DFT results

compound & symmetry & system & theory & remark & result & measured \\
\hline
tetragonal HfP2V3 & I4mm, No. 107 & - & WC & - & density of states N(E) averaged over approximately E_F ± 0.2 eV 0.800 states/eV per atom & - \\
orthorhombic Au5Cu3 & Cmmm, No. 65 & - & r2SCAN & - & g(E_F) 0.28 per eV per atom & - \\
orthorhombic CdHg2S2Se(1 0 0) slab & Cmc2_1, No. 36 & - & HSE06, as a correction to r²SCAN+rVV10 & - & surface ionisation potential at the HSE06 level 5.50 eV; E_vac − E_CBM (HSE06, most stable face) 4.67 eV & - \\
orthorhombic Ga3SeTe2 & Cmcm, No. 63 & - & r²SCAN+rVV10 & - & shear modulus of elasticity 17 GPa; tensile modulus 43 GPa & - \\
tetragonal Dy2O2Te (dysprosium oxytelluride) & I4/mmm, No. 139 & - & r2SCAN & - & shear modulus of elasticity 44.4 GPa; tensile modulus 114 GPa; transverse contraction ratio 0.29; crystallographic density D_x 8.46 g/cm³; bulk modulus under hydrostatic loading 87.2 GPa; universal anisotropy index (5G_V/G_R + K_V/K_R − 6) 1.6 & - \\
rhombohedral Sc6SnTe10 & R-3m, No. 166 & +3% (0001) biaxial strain, out-of-plane dimension fixed & HSE06+D3 & - & average nearest-neighbor distance ⟨d_NN⟩ 2.932 Å; d_min(Sn–first shell) 3.140 Å; longest Sn bond length in the first coordination shell 3.140 Å & - \\
orthorhombic Ge4Ta2TiZr3 & Amm2, No. 38 & - & PBEsol & - & atomic volume 17 Å3/atom & - \\
HfB12(100) [Fm-3m] on a ZnO(10-10) [P6_3mc] substrate & - & - & r²SCAN+rVV10 & - & shortest interfacial contact distance 1.48 Å; interfacial dipole -0.20 eV & - \\
tetragonal Gd3LiO16SiW3 & P-4, No. 81 & - & r2SCAN & without LO-TO splitting & highest-frequency Γ mode without LO–TO splitting 943 cm⁻¹ & - \\
monoclinic Si (silicon) & P2_1/m, No. 11 & - & r2SCAN & - & electron effective mass along b 0.13 m₀; effective electron mass at 4° to the [10−1] direction 1.1 m₀; effective mass of electrons at an angle of 27° to the normal of the (100) plane 8.3 m₀ & Si (phase not stated): electron mass 0.19 m_e (lowest value of the anisotropic mass) \\
orthorhombic KNpO5Sr2 & Immm, No. 71 & - & r²SCAN+U & - & net magnetization 0.0 μB per atom & - \\
HoTmAg2Te4 & Cmm2 & - & r²SCAN+rVV10 shifted to the HSE06 gap & - & n_a(589 nm) 3.76; n (E ∥ b, λ = 589 nm) 3.76; refractive index at 589 nm for light polarized along c 3.70 & - \\
Y4AgSe2S & P2/m & - & r2SCAN & metallic, and in good metals electrons carry most of the heat & B/G 2.17; longitudinal sound velocity 4.66 km s⁻¹; shear wave velocity 2.49 km s⁻¹; average sound velocity 2.78 km s⁻¹; T_Debye 288 K; minimum lattice thermal conductivity 0.65 W m⁻¹ K⁻¹ & - \\
tetragonal Ba8Bi4H2O & I4/mmm, No. 139 & - & r²SCAN + spin-orbit coupling & The undoped crystal's own electrons and holes change the coefficient by 10 μV/K or more up to 10¹⁸ per cm³ at 600 K and up to 10¹⁹ at 900 K, and the second set's often at heavier doping and lower temperature too. Those values hang on the gap, and on giving electrons and holes the same relaxation time. r2SCAN usually makes a gap too narrow & intrinsic a-axis thermopower at 600 K 60 μV/K; intrinsic a-axis thermopower at 900 K 57 μV/K & - \\
tetragonal CNTi4 & I-4m2, No. 119 & - & N12 & - & density of states N(E) averaged over approximately E_F ± 0.2 eV 0.554 states/eV per atom & - \\
KScO2 & R-3m & N on O's site & r²SCAN with HSE06 band edges & - & zero-phonon line energy E_ZPL for capture of an electron by the defect with charge 0 3.21 eV; reorganisation energy λ for electron capture by a centre of charge 0 1.10 eV; mean phonon energy ħω for electron capture at q = 0 58 meV; lower limit of the Huang-Rhys parameter for electron capture at q = 0 19.1; classical electron capture barrier ΔE_b (initial charge 0) 1.01 eV; luminescence peak if a centre of charge 0 captures an electron radiatively 2.11 eV & - \\
triclinic H2NNa3O3Si & P-1, No. 2 & - & HSE06 & - & calculated VBM–CBM gap 5.4 eV & - \\
B32 sodium thallide & - & - & r²SCAN, with independent particles & - & thin-film extinction coefficient (k) at λ = 365 nm 3.01; index of refraction of the film at 365 nm 0.93 & - \\
trigonal Se2Te4W3 & P3m1, No. 156 & - & r²SCAN+rVV10 and r²SCAN & - & mean energy of the longitudinal polar phonons 26 meV & - \\
tetragonal Ca2FeNZn & P4/mmm, No. 123 & - & r2SCAN & - & maximum ρλ over the transport axes 28.8 ×10⁻¹⁶ Ω m² & - \\
monoclinic Li4MnO6Rh & C2, No. 5 & - & r²SCAN + spin-orbit coupling & - & Mn orbital magnetic moment (spin quantization axis along [−0.71 0 1]) -0.016 μ_B; Rh orbital magnetic moment (spin quantization axis along [−0.71 0 1]) -0.033 μ_B; Mn orbital magnetic moment (spin quantization axis along [1 0 0.84]) -0.020 μ_B; Rh orbital magnetic moment (spin quantization axis along [1 0 0.84]) 0.118 μ_B & - \\
tetragonal CuIrSc2 & P4/mmm, No. 123 & - & r2SCAN & - & ε″ (interband, 3 eV) 7.5; ε″ (interband, 5 eV) 14 & - \\
trigonal Ge3O25P6Si2 & P-31c, No. 163 & p-type carriers & r²SCAN + spin-orbit coupling & The holes are so heavy that they may hop rather than move in bands, which the calculation assumes & Seebeck coefficient S at T = 300 K and doping concentration 1e+18 cm⁻³ 731 μV/K; Seebeck coefficient S at T = 300 K and doping concentration 1e+19 cm⁻³ 533 μV/K; Seebeck coefficient S at T = 300 K and doping concentration 1e+20 cm⁻³ 335 μV/K & - \\
rhombohedral ordered In0.2Ga0.8Sb & R3m, No. 160 & - & r²SCAN+rVV10 & may be too low, without LO-TO splitting & largest phonon frequency in the Brillouin zone 230 cm⁻¹ & - \\
monoclinic Ba3GaIn & C2/m, No. 12 & - & r2SCAN & - & local magnetic moment on Ga 0.08 μ_B & - \\
a-Zr–Pb–Bi–Te–O (10.8 at.% Zr, 8.6 at.% Pb, 6.3 at.% Bi, 11.5 at.% Te and 62.8 at.% O) & - & - & r²SCAN+rVV10 & a learned potential made the glass & dens. 6.510 g/cm³; tensile modulus 49.018 GPa; average coordination number of the cations 5.093; mean bond length 2.205 Å; ΔE_f -1.987 eV atom⁻¹ & - \\
monoclinic Bi5CuS8 & C2, No. 5 & - & r²SCAN + spin-orbit coupling & The undoped crystal's own electrons and holes change the coefficient by 10 μV/K or more up to 10²⁰ per cm³ at 300 K, up to 10²⁰ at 600 K and up to 10²¹ at 900 K, and the second set's often at heavier doping and lower temperature too. Those values, of which some even have their sign reversed, hang on the overlap, and on giving electrons and holes the same relaxation time. r2SCAN can close a real gap. HSE06 gives these bands a gap of 0.32 eV & undoped electrical conductivity over relaxation time along the best-conducting direction at 300 K 3.5 ×10¹⁸ per Ω m s; undoped electrical conductivity over relaxation time along the best-conducting direction at 600 K 8.6 ×10¹⁸ per Ω m s; undoped electrical conductivity over relaxation time along the best-conducting direction at 900 K 14 ×10¹⁸ per Ω m s; relaxation-time-normalized conductivity at 300 K (undoped, second-highest principal value) 2.5 ×10¹⁸ per Ω m s; relaxation-time-normalized conductivity at 600 K (undoped, second-highest principal value) 5.6 ×10¹⁸ per Ω m s; relaxation-time-normalized conductivity at 900 K (undoped, second-highest principal value) 8.5 ×10¹⁸ per Ω m s & - \\
monoclinic Cu2InS2Te & Cc, No. 9 & - & r2SCAN & - & single-crystal elastic constant C46 -5.5 GPa & - \\
orthorhombic AlNiTa & Imma, No. 74 & - & r2SCAN & - & ratio of absorption cross-section to particle volume for a small sphere suspended in water at wavelengths of 400 to 700 nm 15 μm²/μm³; ratio of absorption cross-section to particle volume for a small sphere suspended in water at wavelengths of 700 to 1350 nm 4.6 μm²/μm³ & - \\
cubic Ba2NiPtS6 & Fm-3m, No. 225 & - & PBEsol & - & density of states N(E) averaged over approximately E_F ± 0.2 eV 1.099 states/eV per atom & - \\
geikielite (magnesium titanate) & R-3, No. 148 & Mg antisite on the Ti site & r²SCAN with HSE06 band edges & - & zero-phonon line energy E_ZPL for capture of an electron by the defect with charge -1 3.45 eV; reorganisation energy λ for electron capture by a centre of charge -1 1.24 eV; mean phonon energy ħω for electron capture at q = -1 60 meV; lower limit of the Huang-Rhys parameter for electron capture at q = -1 20.8; classical electron capture barrier ΔE_b (initial charge -1) 0.98 eV; luminescence peak if a centre of charge -1 captures an electron radiatively 2.21 eV & - \\
TlIn2NpCl6 & C2/m & - & r²SCAN+rVV10 & - & CBM effective mass 1.50 m₀ & - \\